First-principles data

Calculations on delta-TiH2 with PBE yield a volume of the unit cell of 86.43 Å³ and a number of formula units Z of 4.